DFT results

With DFT-HSE06, we obtain for Ba1 In2 Y1 [No. 123] a conventional cell volume of 128.1 Å³ and a number of atoms in the cell of 4.
With DFT-r2SCAN, we obtain for La1 Te1 [No. 194] a conventional cell volume (Z = 2) of 139.9 Å³.
With SevenNet-0 (machine-learned potential), we obtain for Ag5 As1 Ba2 S1 Se5 [No. 8] a conventional cell volume of 720.5 Å³, a number of formula units Z of 2 and a volume per atom of 25.73 Å³.
With rev-vdW-DF2, we obtain for Cu2 S1 Sb2 Se1 Te2 [No. 10] a conventional cell volume of 403.8 Å³ and a number of formula units Z of 2.
With DFT-HSE06, we obtain for α-LiErO$_{2}$ a conventional cell volume of 197.1 Å³ and a number of atoms in the cell of 16.
Calculations on Br4 Cs2 In1 K1 [No. 139] with r2SCAN-L yield a conventional cell volume of 678.2 Å³ and a number of atoms in the cell of 16.
Calculations on Ga3 In1 O6 [No. 8] with SevenNet-l3i5+D3(BJ) (machine-learned potential) yield a conventional cell volume of 233.2 Å³ and a number of formula units Z of 2.
Calculations on Al2 Ga1 P1 Sb2 [No. 44] with DFT-HSE06 yield a conventional cell volume of 312.2 Å³ and a number of formula units Z of 2.